{"formula": "Y3InTe2", "sg": "Immm", "xc": "Boltzmann equation in r²SCAN+rVV10", "remark": "without scattering by electrons; metallic, and in good metals electrons carry most of the heat; the lattice part leaves out scattering by electrons, so may be too high", "r2SCAN Boltzmann-transport lattice thermal conductivity anisotropy (highest/lowest direction) at 300 K": 1.65, "lattice thermal conductivity along the least conductive direction at 300 K (BTE, r2SCAN) [W/(m K)]": 13.94, "r2SCAN BTE lattice thermal conductivity at 300 K, averaged over x, y and z [W/(m K)]": 16.97}
{"formula": "HfOS", "sg": "P2_13", "case": "iron on the hafnium site (FeHf), in the growth that favours it most", "xc": "r²SCAN with HSE06 band edges", "defect formation energy at the valence band maximum (q = +2) [eV]": 4.12, "defect formation energy at the valence band maximum (q = +1) [eV]": 3.80, "defect formation energy at the valence band maximum (q = 0) [eV]": 3.66, "defect formation energy at the valence band maximum (q = -1) [eV]": 4.21, "defect formation energy at the valence band maximum (q = -2) [eV]": 6.62, "defect formation energy at the valence band maximum (q = -3) [eV]": 10.56}
{"formula": "K2Li2CeO4", "sg": "C2/m", "xc": "hybrid DFT (HSE06)", "theoretical bandgap [eV]": 4.3}
{"formula": "Ti2CO", "sg": "R3m", "case": "(0001) face, half a layer of O termination above Ti", "xc": "DFT (r2SCAN)", "work function [eV]": 4.7}
{"formula": "rhombohedral LaAlO3", "case": "p-type transport", "xc": "HSE06 with spin–orbit coupling", "thermoelectric power at 600 K and a carrier density of 1e+18 cm⁻³ [uV/K]": 830, "thermoelectric power at 600 K and a carrier density of 1e+19 cm⁻³ [uV/K]": 632, "thermoelectric power at 600 K and a carrier density of 1e+20 cm⁻³ [uV/K]": 435, "thermoelectric power at 600 K and a carrier density of 1e+21 cm⁻³ [uV/K]": 243}
{"formula": "Ba3As2Sb", "sg": "P-62m", "xc": "hybrid DFT (HSE06)", "length of lattice vector a [angstrom]": 8.968, "lattice constant c [angstrom]": 6.632, "ρ [g cm⁻³]": 4.914, "mean NN distance [angstrom]": 3.027, "min. As–1NN distance [angstrom]": 2.573, "largest As–ligand distance in the first coordination shell [angstrom]": 2.573}
{"formula": "Gd2GaGe", "sg": "Amm2", "xc": "DFT (r2SCAN)", "volume-specific absorption cross-section σ_abs/V of a small sphere in H₂O (400–700 nm) [μm²/μm³]": 12, "volume-specific absorption cross-section σ_abs/V of a small sphere in H₂O (700–1350 nm) [μm²/μm³]": 5.1}
{"formula": "Mo2SeS3", "sg": "Pm", "case": "isolated sheet, 1 layer", "xc": "HSE06+D3", "cleavage energy [J/m^2]": 0.4}
{"formula": "Zn4Al", "sg": "I4/m", "xc": "DFT (r2SCAN)", "ħω_p [eV]": 11.07, "root-mean-square Fermi velocity [×10⁵ m/s]": 15.6, "interconnect figure of merit ρλ [×10⁻¹⁶ Ω m²]": 6.45, "minimum unscreened plasma frequency [eV]": 10.86, "maximum Drude plasma frequency [eV]": 11.49, "resistivity–mean free path product along the best axis [×10⁻¹⁶ Ω m²]": 6.02}
{"formula": "KNa11", "sg": "P6/mmm", "xc": "DFT (r2SCAN)", "Im ε_inter at ħω = 3 eV": 0.11, "Im ε_inter at ħω = 5 eV": 0.05}
{"formula": "Sr3P2", "sg": "P-3m1", "xc": "r²SCAN+rVV10", "energy separation between the two highest valence bands [eV]": 0.90}
{"formula": "FeSi-type PtGa", "case": "mobile electrons", "xc": "HSE06 with spin–orbit coupling", "thermoelectric power at 300 K and a carrier density of 1e+18 cm⁻³ [uV/K]": 19, "thermoelectric power at 300 K and a carrier density of 1e+19 cm⁻³ [uV/K]": 19, "thermoelectric power at 300 K and a carrier density of 1e+20 cm⁻³ [uV/K]": 19, "thermoelectric power at 300 K and a carrier density of 1e+21 cm⁻³ [uV/K]": 13}
{"formula": "Sr2Cu3", "sg": "Cmcm", "xc": "DFT (r2SCAN)", "cell volume per atom [Å^3/atom]": 25}
{"formula": "GaAl2BN4", "sg": "I-4", "xc": "MS1", "formation energy from the elements [eV atom⁻¹]": -1.0}
{"formula": "V2Ru3Ir", "sg": "P2/m", "xc": "DFT (r2SCAN)", "avg. Bader charge (V) [e]": 1.14, "avg. Bader charge (Ru) [e]": -0.56, "avg. Bader charge (Ir) [e]": -0.60}
{"formula": "Ce3CI5", "sg": "P-1", "xc": "r²SCAN+U", "cell volume per atom [Å^3/atom]": 38}
{"formula": "CaNdCo2", "sg": "R3m", "xc": "DFT (r2SCAN)", "energy relative to competing phases [meV atom⁻¹]": 36}
{"formula": "MgZn3Sb3", "sg": "R-3", "xc": "hybrid DFT (HSE06)", "theoretical band-gap energy (incl. SOC) [eV]": 0.00}
{"formula": "BaCa3Se4", "sg": "P4/mmm", "xc": "AM05", "electron effective mass [m₀]": 0.38}
{"formula": "Sn2O3", "sg": "C2/m", "xc": "DFT-LDA", "cell volume per atom [Å^3/atom]": 15}
{"formula": "Ti3WRu2", "sg": "P4/mmm", "xc": "DFT (r2SCAN)", "phonon-limited in-plane resistivity ρ_ab at 300 K [micro-ohm cm]": 10.04, "ρ_c (phonon-limited, 300 K) [micro-ohm cm]": 14.61, "EPC constant λ": 0.361, "300 K electron mean free path [nm]": 10.34}
{"formula": "face-centered cubic Ar", "xc": "DFT-LDA", "remark": "doubtful", "m_h* (harmonic average over directions) [m₀]": 1.811}
{"formula": "FePSe", "sg": "P21/c", "case": "holes", "xc": "r²SCAN with spin–orbit coupling", "remark": "The undoped crystal's own electrons and holes change the coefficient by 10 μV/K or more up to 10¹⁸ per cm³ at 300 K, up to 10²⁰ at 600 K and up to 10²⁰ at 900 K, and the second set's often at heavier doping and lower temperature too. Those values, of which some even have their sign reversed, hang on the gap, and on giving electrons and holes the same relaxation time. r2SCAN usually makes a gap too narrow. HSE06 gives these bands a gap of 0.94 eV", "thermoelectric power at 900 K and a carrier density of 1e+18 cm⁻³ [uV/K]": -14, "thermoelectric power at 900 K and a carrier density of 1e+19 cm⁻³ [uV/K]": 4, "thermoelectric power at 900 K and a carrier density of 1e+20 cm⁻³ [uV/K]": 147, "thermoelectric power at 900 K and a carrier density of 1e+21 cm⁻³ [uV/K]": 179}
{"formula": "Ba3Sr2Al5Sn", "sg": "P-6m2", "xc": "DFT (r2SCAN)", "remark": "metallic, and in good metals electrons carry most of the heat", "ratio of bulk modulus to shear modulus": 1.71, "speed of sound (longitudinal) [km s⁻¹]": 3.88, "shear-wave speed c_s [km s⁻¹]": 2.22, "Debye velocity [km s⁻¹]": 2.47, "Debye temperature (Θ_D) [K]": 234, "minimum lattice contribution to the thermal conductivity [W/(m K)]": 0.47}
{"formula": "SrCu4Sn2", "sg": "I4/mcm", "case": "+2.4% biaxial strain in the (001) plane", "xc": "MS1", "density of states within about 0.4 eV of the Fermi energy [states/eV per atom]": 0.303}
{"formula": "LaPo", "sg": "Fm-3m", "xc": "TM", "density of states within about 0.4 eV of the Fermi energy [states/eV per atom]": 0.689}
{"formula": "K2MgRuH6", "sg": "P-3m1", "case": "at 300 K", "xc": "DFT (r2SCAN)", "50% thermal conductivity accumulation frequency [1/cm]": 67, "90% thermal conductivity accumulation frequency [1/cm]": 177}
{"formula": "Ba2AgAl", "sg": "P2_1/m", "xc": "DFT (r2SCAN)", "average Bader volume per Ba atom [Å3]": 35.0, "average Bader volume per Ag atom [Å3]": 41.0, "average Bader volume per Al atom [Å3]": 37.1}
{"formula": "CuMn3Cl8", "sg": "C2/m", "xc": "r²SCAN+U+rVV10", "minimum Cu–Cl interatomic distance [angstrom]": 2.29, "minimum Mn–Cl interatomic distance [angstrom]": 2.50}
{"formula": "Mn3FeGe3", "sg": "Pm", "xc": "DFT (r2SCAN)", "ρ [g cm⁻³]": 7.41, "energy relative to competing phases [meV atom⁻¹]": 59, "cohesive energy (E_coh) [eV atom⁻¹]": 3.81, "total density of states (TDOS) at E_F [per eV per atom]": 0.46}
{"formula": "Cmcm CaAg(001) on R-3 MgPSe3(0001)", "xc": "r²SCAN+rVV10 with HSE06 band edges", "remark": "this method failed a lab check: a barrier's change between two metals on one substrate", "n-type Schottky barrier [eV]": 1.05, "p-type Schottky barrier [eV]": 1.95}
{"formula": "Ba3ZnON2", "sg": "P4/mmm", "xc": "DFT (r2SCAN)", "electron occupation of the 2p subshell per nitrogen atom": 4.7, "DOS-weighted average of E − E_VBM over occupied N 2p states [eV]": -1.48}